CsAl3P6O20 (Aea2)
functional: DFT (r2SCAN)
computed least direct gap slope with log volume: -3.34 eV
hydrostatic bulk modulus: 64.2 GPa

aragonite-type praseodymium orthoborate, silicon substituting for boron
functional: DD-RSH-CAM
remark: further charges may be stable; 4f levels left out
transition level above valence band (+1/-1): 4.97 eV
transition level below conduction band (+1/-1): 3.06 eV

CaY2Sb2 (P4/mbm)
functional: r2SCAN+rVV10
colour CIELAB (L*): 68
colour CIELAB (a*): 2
colour CIELAB (b*): 2
colour CIELAB (C*): 3

Cs3Cu2NpBr9 (C2/m)
functional: r2SCAN+rVV10
states at Fermi level with spin-orbit coupling: 0.30 per eV per atom